Computed values

crystal	space group	system	functional	result
InAl3Sb2P2	P3m1	+0.5% uniaxial strain along [1-100]	DD-RSH-CAM	calculated smallest valence-to-conduction band gap at the same k-point 0.754 eV
BeMgGe2As4	I-4	on the lattice of MgBeSi2As4	HSE06 hybrid DFT	calculated smallest valence-to-conduction band gap at the same k-point 1.652 eV
ScLiSi2O6	C2/c	-	HSE06 hybrid DFT	calculated smallest valence-to-conduction band gap at the same k-point 7.235 eV
BeC2	P42/mnm	-	evGW0@r2SCAN	calculated smallest valence-to-conduction band gap at the same k-point 3.619 eV
Ba3As2Sb	P-62m	-3.6% biaxial strain in the (10-10) plane	HSE06 hybrid DFT	calculated smallest valence-to-conduction band gap at the same k-point 1.155 eV; strain energy per atom 16.86 meV/atom; direction-averaged in-plane stress σip (positive for tension) -1.914 GPa
KNa2PO4	I-42m	-	DD-RSH-CAM	calculated smallest valence-to-conduction band gap at the same k-point 9.343 eV
MgSO4	Pmn21	-	DD-r2SCANH	calculated smallest valence-to-conduction band gap at the same k-point 10.57 eV
Pb3CdS2Se2	R3m	-0.75% biaxial strain in the (11-20) plane	HSE06 hybrid DFT	calculated smallest valence-to-conduction band gap at the same k-point 1.002 eV; strain energy per atom 0.817 meV/atom; direction-averaged in-plane stress σip (positive for tension) -0.627 GPa